{"formula": "rutile GeO2", "sg": "P42/mnm", "case": "Al on Ge's site next to N on O's site", "xc": "HSE06", "remark": "Al_Ge–N_O(+4) may not be converged; the host may rearrange around N_O(+4)", "binding energy of the complex for Al_{Ge}^{0} + N_{O}^{+4} -> (Al_{Ge}-N_{O})^{+4} (positive = bound) [eV]": 3.30}
{"formula": "Si-I", "case": "complex of Pt at a substitutional site and the H interstitial", "xc": "HSE06", "binding energy of the complex for Pt_{Si}^{0} + H_{i}^{+1} -> (Pt_{Si}-H_{i})^{+1} (positive = bound) [eV]": 1.21, "binding energy of the complex for Pt_{Si}^{-1} + H_{i}^{+1} -> (Pt_{Si}-H_{i})^{0} (positive = bound) [eV]": 1.72, "binding energy of the complex for Pt_{Si}^{0} + H_{i}^{-1} -> (Pt_{Si}-H_{i})^{-1} (positive = bound) [eV]": 1.80}
{"formula": "rutile SnO2", "case": "complex of N replacing O and an O-site vacancy", "xc": "HSE06", "binding energy of the complex for N_{O}^{0} + V_{O}^{+2} -> (N_{O}-V_{O})^{+2} (positive = bound) [eV]": 0.36, "binding energy of the complex for N_{O}^{0} + V_{O}^{+1} -> (N_{O}-V_{O})^{+1} (positive = bound) [eV]": 1.38}
{"formula": "monoclinic HfO2", "sg": "#14", "case": "complex of Si replacing Hf and Ta replacing Hf", "xc": "r2SCAN", "remark": "some electrons of Si_Hf–Ta_Hf(-2) may be the host's own; some electrons of Si_Hf(-2) may be the host's own", "binding energy of the complex for Si_{Hf}^{-2} + Ta_{Hf}^{0} -> (Si_{Hf}-Ta_{Hf})^{-2} (positive = bound) [eV]": 0.14}